compound	system	method	remark	electron Schottky barrier height shift, doped minus undoped [eV]
C49-TiSi₂(010)/Si(001):P_Si, interface site	1.69×10¹⁴ per cm²	r²SCAN	an idealized interface; this method failed its lab check	0.06
B in place of Si at the interface of CoSi2(111) on Si(111), type B	0.65×10¹⁴ per cm²	r²SCAN	another sort of site lies lower; the Fermi level reaches a band edge; an idealized interface; this method failed its lab check	0.23
Se_Si at the NiSi(212)/Si(001) interface	1.69×10¹⁴ per cm²	r²SCAN	an idealized interface; this method failed its lab check	-0.27